Computed values

[r2SCAN meta-GGA] BaNH (barium imide) in Pnma, No. 62: cell volume (Z = 4) = 213.0 Å³, volume per atom = 17.75 Å³
[DFT-LDA] CsCl-type rubidium iodide in Pm-3m, No. 221: conventional cell volume = 76.68 Å³, number of formula units Z = 1, volume per atom = 38.34 Å³
[r2SCAN meta-GGA] ScOCl in Cmcm: volume of the unit cell = 244.6 Å³, number of atoms in the cell = 12
[HSE06 hybrid DFT] Sr3Zn3SeTeS4 in C2: cell volume (48 atoms) = 1182 Å³
[r2SCAN meta-GGA] FeCo3B4 in Pm, No. 6: conventional cell volume (Z = 1) = 61.44 Å³, volume per atom = 7.680 Å³
[MACE-MPA-0 (machine-learned potential)] YNbO4 (yttrium orthoniobate) in I4_1/amd, No. 141: volume of the unit cell = 365.6 Å³, number of atoms in the cell = 24
[r2SCAN meta-GGA] Ca4EuO(BO3)3 in Cm: volume of the conventional unit cell (36 atoms) = 451.8 Å³, volume per atom = 12.55 Å³
[r2SCAN meta-GGA] Li2V2Mo3S10 in Cmcm: unit cell volume (Z = 4) = 1174 Å³
[DFT (PBEsol)] alpha-lanthanum metaborate: unit cell volume = 417.2 Å³, number of formula units Z = 4
[r2SCAN meta-GGA] Co3Ti2Si in P-3m1, No. 164: cell volume (6 atoms) = 73.67 Å³, volume per atom = 12.28 Å³
[r2SCAN meta-GGA] Rb3TaTe2Po2 in Fmm2, No. 42: volume of the conventional unit cell = 1449 Å³, number of formula units Z = 4
[r2SCAN meta-GGA] Cs3AgO2 in C2/c, No. 15: volume of the unit cell = 712.3 Å³, number of formula units Z = 4